First-principles data

compound	symmetry	method	remark	result
Ca3ZnCoO6	#15	r2SCAN+U	-	magnetic moment per formula unit 0.00 μB
URuAl	P-62m	PBE	-	net magnetic moment 1.73 μB/formula unit
ReGaSi	#153	r²SCAN	-	magnetic moment per formula unit 0.00 μB
Ta3CoRu2	#65	r²SCAN	-	total moment μ_tot 0.00 μB per formula unit
Ba2Zn5Mn2As2Te4Se2	#115	r2SCAN+rVV10	-	magnetic moment 0.00 μB/formula unit
Hf2CoNi3Si4	#21	PW91	doubtful: the smearing may have much effect on the result; another spin order may be lower	total magnetic moment 0.67 μB/formula unit
Cs2WO2F4	#12	r2SCANh	-	net magnetic moment 0.00 μB/formula unit
Pt2RhIn	#119	r²SCAN	-	magnetic moment 1.0 μB per formula unit